## BaSrPd4In2 [P-6m2]
r²SCAN results
number of electrons in occupied 5p states per In atom: 2.3
barycentre of the filled part of the In 5p band referenced to the Fermi energy: -2.51 eV

## MgHgS2 [P3m1]
r2SCAN shifted to the HSE06 gap results
refractive index for 589 nm light polarised normal to the c axis: 2.72
refractive index n_c at 589 nm: 3.28

## InVF2 [R-3m]
r2SCAN+U+rVV10 results
orbital-resolved DOS at E_F for In 5s (eV⁻¹ per In atom): 0.10
orbital-resolved DOS at E_F for In 5p (eV⁻¹ per In atom): 0.50
orbital-resolved DOS at E_F for V 3d (eV⁻¹ per V atom): 0.012
orbital-resolved DOS at E_F for F 2p (eV⁻¹ per F atom): 0.005

## CsRbZn2Sb2 [P-3m1]
PET-OMat-S (machine-learned potential) results
lowest q = 0 optical phonon frequency ν_opt (minus sign if imaginary): 33.21 cm^-1
directionally averaged lattice thermal conductivity κ_L at 300 K: 1.699 W m-1 K-1
κ_L perpendicular to c at 300 K: 2.245 W m-1 K-1
lattice thermal conductivity κ_L along c at 300 K: 0.606 W m-1 K-1
directionally averaged lattice thermal conductivity at 300 K without isotope scattering: 1.727 W m-1 K-1

## Zr2Mn3Ni [R-3m]
r²SCAN results
crystallographic density D_x: 7.03 g cm⁻³
E_compound − E_competing phases: 0 meV/atom
atomisation energy per atom: 4.53 eV/atom
density of states at the Fermi level: 0.55 per eV per atom

## V3O6(AsO4) [P-4m2]
HSE results
computed band-gap energy: 3.03 eV

## KAg2RhCl8 [P-1]
r2SCAN+rVV10 results
computed minimum direct band gap: 0.11 eV

## Ba4SbSe2Br [I4/mmm], P substitutional on Se (P_{Se}), on 1 of 8 sublattice sites
PET-OMat-S (machine-learned potential) results
ΔE_sub: 2.47 eV

## Mg6Ga2N [Fm-3m]
r²SCAN results
remark: metallic, and in good metals electrons carry most of the heat
electronic thermal conductivity κ_e at 300 K estimated using the Wiedemann-Franz law: 42 W m-1 K-1
K/G: 2.02
longitudinal wave velocity: 5.62 km/s
v_t: 3.07 km/s
v_m: 3.42 km/s
Debye characteristic temperature: 393 K
κ_ph,min: 0.97 W m-1 K-1

## Fm-3m CaF2(110) on P42/mnm NiF2(100)
r2SCAN+rVV10 results
work per unit area to separate the interface into two free surfaces: 0.661 J m-2
minimum atom–atom distance between film and substrate: 1.88 Å
dipole potential step across the interface: -1.48 eV

## In2AlN3 [Cmc21]
r²SCAN results
V/N: 13.6 Å^3/atom

## LiHg2IO6 [R-3]
r²SCAN results
E_above_hull: 0.0 meV/atom
atomisation energy per atom: 2.75 eV/atom
crystallographic density D_x: 8.65 g cm⁻³
formation enthalpy with spin-orbit coupling: -0.653 eV/atom

## TiTaMo3 [Fmm2]
HSE results
computed band-gap energy: 0.00 eV

## CaY5Zn6 [Cmmm]
r²SCAN results
B_0: 60 GPa

## CeBr2Cl2 [P2/c]
r2SCAN+rVV10 results
conduction-band density-of-states effective mass: 43 m0
effective density of states for electrons at T = 300 K: 7.1e+21 cm^-3
splitting between the lowest and second-lowest conduction bands: 0.00 eV
effective mass (holes): 4.4 m0
hole DOS mass m_dh: 7.8 m0
effective valence band density of states (300 K): 5.5e+20 cm^-3

## Sc2OCl2 [C2/m]
r2SCAN+rVV10 results
11 component of the elastic stiffness tensor in Voigt notation: 41.2 GPa
12 component of the elastic stiffness tensor in Voigt notation: 13.0 GPa
13 component of the elastic stiffness tensor in Voigt notation: 15.0 GPa
22 component of the elastic stiffness tensor in Voigt notation: 120 GPa
23 component of the elastic stiffness tensor in Voigt notation: 30.3 GPa
33 component of the elastic stiffness tensor in Voigt notation: 105 GPa

## melt-quenched amorphous As10Ge32.5Se57.5
r2SCAN+rVV10 results
remark: a learned potential made the glass; this method failed its lab check; its conductivities tend to be low
κ_AF at 300 K: 0.165 W m-1 K-1
thermal diffusivity α at 300 K: 0.121 mm²/s

## SrCaMgCl6 [P-31c]
r2SCAN+rVV10 results
E_form: -2.63 eV/atom

## Zr5CN4 [R-3m]
HSE results
computed band-gap energy: 0.00 eV

## RuGa2 [Fddd], under 4.5 GPa
rev-vdW-DF2 results
lowest q = 0 optical phonon frequency ν_opt (minus sign if imaginary): 92.56 cm^-1

## melt-quenched amorphous Zr0.79La0.21O1.599N0.198
r2SCAN+rVV10 results
remark: a learned potential made the glass; this method failed its lab check; its conductivities tend to be low
Allen-Feldman thermal conductivity at 100 K: 0.448 W m-1 K-1
Allen-Feldman thermal conductivity at 150 K: 0.628 W m-1 K-1
Allen-Feldman thermal conductivity at 200 K: 0.755 W m-1 K-1
Allen-Feldman thermal conductivity at 250 K: 0.842 W m-1 K-1
Allen-Feldman thermal conductivity at 400 K: 0.974 W m-1 K-1
Allen-Feldman thermal conductivity at 500 K: 1.01 W m-1 K-1

## Cd2SnGeAs4 [I-4], (101) surface, ending in half a plane of Cd over As
r2SCAN+rVV10 results
work function: 4.01 eV

## Mg5In [P-62m]
r²SCAN results
Re(ε) at 633 nm: -34
Im(ε) at 633 nm: 13

## HfZr3Ge2 [Fmm2]
r²SCAN results
44 component of the elastic stiffness tensor in Voigt notation: 84.4 GPa
55 component of the elastic stiffness tensor in Voigt notation: 112 GPa
66 component of the elastic stiffness tensor in Voigt notation: 111 GPa